According to r2SCAN, Mn2RhPd (Cmmm) has an elastic constant (C44) of 113 GPa, an elastic constant (C55) of 65.7 GPa and an elastic constant (C66) of 111 GPa. At the r2SCAN+rVV10 level, La5Au2O2 (Fmmm) shows an elastic constant (C44) of 18.0 GPa, an elastic constant (C55) of 23.2 GPa and an elastic constant (C66) of 21.8 GPa. At the r2SCAN+rVV10 level, C9H10EuNO12 (P-1) shows an elastic constant (C44) of 19.4 GPa, an elastic constant (C55) of 17.1 GPa, an elastic constant (C66) of 8.9 GPa, an elastic constant (C14) of 6.7 GPa, an elastic constant (C15) of 1.1 GPa and an elastic constant (C16) of 4.6 GPa. According to r2SCAN, Sr2UO5 (P21/c) has an elastic constant (C46) of -0.5 GPa.